Calculated properties

compound	space group	method	result
plutonium hafnium hydride Pu₂HfH₆	Immm	DFT (r2SCAN)	volume of the conventional unit cell (Z = 2) 199.8 Å³
MnTi₂Se₄S₂	C2/m	r2SCAN+rVV10	unit cell volume 377.9 Å³; number of formula units Z 2
MoTe₄Br	P1̄	r2SCAN+rVV10	volume of the unit cell (12 atoms) 366.5 Å³; volume per atom 30.54 Å³
Ba-Sr-Pt-Ni compound BaSrPt₂Ni₂	Imm2	DFT (r2SCAN)	conventional cell volume 227.1 Å³; number of formula units Z 2
indium copper oxide InCu₃O₂	R3̄m	DFT (r2SCAN)	unit-cell volume (hexagonal axes, Z = 3) 283.3 Å³
Sc₂GeO₂	I4/mmm	DFT (r2SCAN)	unit cell volume 159.1 Å³; number of atoms in the cell 10
titanium nitride Ti₂N	R3̄m	PET-OMat-S (machine-learned potential)	conventional cell volume (hexagonal axes) 113.3 Å³; number of atoms in the cell 9
ScGaN2	Cm	DFT (r2SCAN)	unit cell volume (16 atoms) 199.9 Å³
Zr2TaVNb12	Imm2	DFT (r2SCAN)	cell volume V 584.9 Å³; number of atoms in the cell 32; volume per atom 18.28 Å³
CuBi₂CaBa₂F₁₄	C2/c	DFT (r2SCAN)	volume of the unit cell (Z = 4) 1254 Å³
yttrium indium sulfide YInS₂	R3̄m	DFT (LDA)	unit cell volume (hexagonal axes, Z = 3) 283.8 Å³
Mn₂STe	Pmc2₁	DFT (PBEsol)	unit cell volume 203.0 Å³; number of formula units Z 2
GaAlSb2	Pmm2	hybrid DFT (HSE06)	cell volume 349.9 Å³; number of atoms in the cell 12
In2AsSb	P-4m2	DFT (PBE)	unit-cell volume 130.7 Å³; number of formula units Z 1
vanadium oxide V₃O₄	Fd3̄m	MACE-MPA-0 (machine-learned potential)	cell volume (Z = 8) 646.2 Å³
Y-Cr-Sn compound Y₂Cr₃Sn₅	P4/mmm	DFT (r2SCAN)	volume of the conventional unit cell (10 atoms) 230.1 Å³